Calculated properties

1. Co7RhPd24 [Pm-3m]: r2SCAN conventional cell volume 458.2 Å³, number of formula units Z 1
2. stannite Cu2HgSnTe4: HSE06 cell volume (16 atoms) 487.3 Å³
3. alpha-CaF2: PET-OMat-S (machine-learned potential) unit cell volume (12 atoms) 167.9 Å³
4. LaTiAl2O6 [R32]: PBE conventional cell volume (hexagonal axes) 313.4 Å³, number of atoms in the cell 30, volume per atom 10.45 Å³